Simulation summary

Within r²SCAN+U, monoclinic Ti9La4Si4O30 [C2/m] is found to have a mean Bader basin volume (La) of 17.8 Å³, a mean Bader basin volume (Ti) of 7.4 Å³, a mean Bader basin volume (Si) of 2.7 Å³ and a mean Bader basin volume (O) of 13.5 Å³.
Within r2SCAN meta-GGA, orthorhombic Ga6Ag5Ca3 [Immm] is found to have a mean Bader basin volume (Ca) of 14.3 Å³, a mean Bader basin volume (Ag) of 24.2 Å³ and a mean Bader basin volume (Ga) of 19.4 Å³.
tetragonal Cd2Cs3F7 [I4/mmm] was studied in r2SCAN meta-GGA, where its mean Bader basin volume (Cs) equals 33.8 Å³, its mean Bader basin volume (Cd) equals 13.9 Å³ and its mean Bader basin volume (F) equals 15.3 Å³.
Within r2SCAN meta-GGA, tetragonal AgPd5Te [P4/mmm] is found to have a mean Bader basin volume (Pd) of 17.0 Å³, a mean Bader basin volume (Ag) of 15.4 Å³ and a mean Bader basin volume (Te) of 19.7 Å³.
Within r²SCAN+rVV10, C14H19NO [C2] is found to have a mean Bader basin volume (C) of 9.7 Å³, a mean Bader basin volume (H) of 6.4 Å³, a mean Bader basin volume (O) of 17.2 Å³ and a mean Bader basin volume (N) of 16.8 Å³.
RbCaUCl6 [P-31c] was studied in r²SCAN+U, where its mean Bader basin volume (Rb) equals 30.1 Å³, its mean Bader basin volume (Ca) equals 13.2 Å³, its mean Bader basin volume (U) equals 22.0 Å³ and its mean Bader basin volume (Cl) equals 37.5 Å³.
Fr2AmO4 [I4/mmm] was studied in r2SCAN meta-GGA, where its mean Bader basin volume (Fr) equals 38.3 Å³, its mean Bader basin volume (Am) equals 13.8 Å³ and its mean Bader basin volume (O) equals 15.0 Å³.
Within r²SCAN+rVV10, tetragonal MgRb3Cl5 [I4/mcm] is found to have a mean Bader basin volume (Rb) of 27.5 Å³, a mean Bader basin volume (Mg) of 5.8 Å³ and a mean Bader basin volume (Cl) of 36.1 Å³.